crystal & space group & case & functional & remark & result \\
\hline
monoclinic Ba2VO4 & P21/c & - & r2SCAN+U & - & E_form -3.0 eV per atom \\
monoclinic Zr3Se4 & C2/m & - & HSE06 hybrid DFT & - & calculated band gap 0.0 eV \\
tetragonal NiPtSnO6 & P42nm & - & HSE06 hybrid DFT & - & calculated band gap 0.5 eV \\
cubic Y3Co4Ge4 & I-43m & - & r2SCAN meta-GGA & - & atomic volume 17 A^3/atom \\
orthorhombic Mn5Ru & Cmmm & - & r2SCAN meta-GGA & doubtful: it relaxed to a cell whose proportions differ from the given one's by over 8% & D(E) averaged from about 0.2 eV below to about 0.2 eV above EF 0.768 states/eV per atom; degree of spin polarisation around EF -20.58 %; polycrystalline shear modulus in the Voigt-Reuss-Hill approximation 71.97 GPa; E_VRH 175.7 GPa; maximum spin magnetic moment on a single atom 3.718 μ_B; VRH Poisson's ratio 0.220 \\
triclinic LaMnGeO5 & P-1 & - & r2SCAN+U & - & maximum spin moment within an atomic sphere 3.32 μ_B \\
Ti3SnO & Pm-3m & - & r2SCAN meta-GGA & - & real permittivity ε′ at 633 nm -8.8; ε″(633 nm) 18 \\
trigonal CdZn4S5 & P3m1 & interstitial sulfur & r2SCAN with HSE06 band edges & further charges may be stable & ε(0/2−) − Ev 2.33 eV; Ec − ε(0/2−) 0.23 eV \\
cubic Ba2PdPoO6 & Fm-3m & - & r2SCAN meta-GGA & - & E_above_hull 0.0 meV/atom; cohesive energy of the solid 4.55 eV per atom; density ρ 7.73 g/cc; formation energy per atom including spin-orbit coupling -1.740 eV per atom \\
Chevrel phase NaMo6S8 & - & - & r2SCAN meta-GGA & - & shear modulus 20 GPa; elastic modulus 52 GPa \\
monoclinic LiRuO3 & P21/c & - & r2SCAN meta-GGA & doubtful & maximum spin magnetic moment on a single atom 0.605 μ_B \\
trigonal GeSi4C5 & P3m1 & - & RPA@r2SCAN & - & E_form -0.2 eV per atom \\
rhombohedral Ca2BiSbO6 & R3 & - & r2SCAN meta-GGA & - & conduction-band Fröhlich electron–phonon coupling constant 2.11; conduction-band polaron binding energy 137 meV; e⁻ polaron eff. mass 1.0 m₀; Fröhlich coupling constant α for holes 4.08; polaron binding energy Ep (holes) 273 meV \\
Ba2ZrWO6 & I4/mmm & - & r2SCAN+U & - & first-neighbor distance r(W–O) 2.02 Å; first-neighbor distance r(Zr–O) 2.09 Å; first-neighbor distance r(Ba–O) 2.91 Å \\
rhombohedral YBiTe3 & R3m & - & r2SCAN+SOC & - & valence-band spin splitting 150 meV; spin-splitting energy ΔE (CB) 340 meV; conduction band spin splitting parameter αc 3.6 eV Å \\
orthorhombic HfO2 & Pca21 & yttrium-on-hafnium substitution complexed with an yttrium-on-hafnium substitution & r2SCAN meta-GGA & - & ε(0/2−) − Ev 0.09 eV \\
NiRhZnAl & F-43m & - & r2SCAN meta-GGA & - & ωp 5.66 eV; root mean square (RMS) electron velocity on the Fermi surface 5.90 ×10⁵ m/s; resistivity–mean free path product (ρλ) 11.4 ×10⁻¹⁶ Ω m² \\
trigonal CaMg5P4 & P-3m1 & - & r2SCAN+SOC & - & valence-band spin splitting 0.00 meV; coefficient α of the SOC-induced valence-band spin splitting 0.00 eV Å; spin-splitting energy ΔE (CB) 0.00 meV; conduction band spin splitting parameter αc 0.00 eV Å \\
cubic RbAg7Br12 & Im-3 & - & r2SCAN+rVV10 & - & first-neighbor distance r(Ag–Br) 2.66 Å; first-neighbor distance r(Rb–Br) 3.69 Å \\
RbFeGaF6 & P312 & - & MACE-MPA-0 (machine-learned potential) & - & atomic volume 18 A^3/atom \\
rhombohedral CaZrO3 & R3c & - & r2SCAN meta-GGA & - & 4d-projected electron count per Zr site in the occupied bands 1.8; occupied Zr 4d band center relative to the valence band maximum -2.49 eV; 2p-projected electron count per O site in the occupied bands 5.1; occupied O 2p band center relative to the valence band maximum -1.43 eV \\
InGaN2 & P-4m2 & - & SCAN+rVV10 & - & atomic volume 13 A^3/atom \\
tetragonal ZnMn2F6 & P42/mnm & - & r2SCAN+U & - & shear modulus 31.7 GPa; elastic modulus 86.2 GPa; ν 0.36; density ρ 4.23 g/cc; hydrostatic bulk modulus 101 GPa; universal anisotropic index 2.3 \\
monoclinic Bi4Sb2S9 & C2/c & (11-2) facet, 3 S termination above 3 S and Bi4Sb2, from the bulk band edges & HSE06 hybrid DFT & - & surface ionization potential (IP) 5.6 eV \\
orthorhombic BaCu3O4 & Cmmm & (111) facet, O termination above Cu & r2SCAN meta-GGA & - & surface energy γ 0.7 J m-2 \\
orthorhombic Ca2Rh5B4 & Fmmm & (010) facet, Ca2Rh termination above 2 B & r2SCAN meta-GGA & - & vacuum work function 3.7 eV \\
hexagonal MgB2 (0001) deposited on trigonal Mg3Sb2 (0001) & - & - & r2SCAN+rVV10 & this method failed a lab check: work of separation & ideal work of separation 1.82 J m-2 \\
monoclinic K2SbAsS4 & Pc & - & r2SCAN meta-GGA & - & shear modulus 8 GPa; elastic modulus 21 GPa \\
CaRu2GeSi & I4mm & - & r2SCAN meta-GGA & - & average Bader volume per Ca atom 13.2 Å3; average Bader volume per Ru atom 20.4 Å3; average Bader volume per Ge atom 18.4 Å3; average Bader volume per Si atom 14.6 Å3 \\
monoclinic ZrO2 & P21/c & magnesium-on-zirconium substitution complexed with a strontium-on-zirconium substitution & HSE06 hybrid DFT & the host may rearrange around Mg_Zr–Sr_Zr(0); shallow levels aren't counted & most positive stable charge state 0 e \\
BaGeTeO6 & P312 & interstitial O, in the growth that favours it most & r2SCAN with HSE06 band edges & - & defect formation energy with EF halfway between the VBM and CBM 2.80 eV \\
orthorhombic Mo3AlB4 & Pmmm & - & r2SCAN meta-GGA & - & bulk modulus K 273 GPa \\